Simulation summary

Compound  Space group  Functional  Surface ionization potential (semilocal DFT) [eV]  Surface electron affinity Eea calculated with a semilocal XC functional [eV]
GaCd2CuTe4(102) surface  I-4, No. 82  r2SCAN+rVV10  5.06  4.29